{"compound": "BeLiP", "space_group": "P4/nmm", "method": "derived from diffusion Monte Carlo on cohesion (with LDA's fixed nodes) and from the RPA on formation and cohesion (on r2SCAN's orbitals)", "cohesive energy missed by the RPA [eV atom⁻¹]": 0.08}
{"compound": "calcite-type magnesium carbonate", "method": "derived from diffusion Monte Carlo on cohesion (with LDA's fixed nodes) and from the RPA on formation and cohesion (on r2SCAN's orbitals)", "cohesive energy missed by the RPA [eV atom⁻¹]": 0.32}